Computed values

A Se_i center in LiInSe2 (lithium indium diselenide) (Pna21, no. 33) was studied in r2SCAN+rVV10 with HSE06 band edges, where its number of unpaired electrons in the +2 charge state equals 0.00, its number of unpaired electrons in the +1 charge state equals 1, its number of unpaired electrons in the 0 charge state equals 0.00 and its number of unpaired electrons in the -2 charge state equals 0.00. Within r2SCAN with HSE06 band edges, a S_O center in Si5O(PO4)6 (silicon oxide phosphate) (R-3, no. 148) (18f site at (0.02, 0.82, 0.41)) (remark: further charges may be stable) is found to have a number of unpaired electrons in the +1 charge state of 1 and a number of unpaired electrons in the 0 charge state of 0.00. Within r2SCAN with HSE06 band edges, interstitial H in AlAsO4 (P3121) is found to have a number of unpaired electrons in the +1 charge state of 0.00, a number of unpaired electrons in the 0 charge state of 1 and a number of unpaired electrons in the -1 charge state of 0.00. Within r2SCAN with HSE06 band edges, Ni on Ge's site in Ca4GeN4 (P21/c) is found to have a number of unpaired electrons in the +3 charge state of 1, a number of unpaired electrons in the +1 charge state of 1, a number of unpaired electrons in the 0 charge state of 2, a number of unpaired electrons in the -1 charge state of 3 and a number of unpaired electrons in the -2 charge state of 2.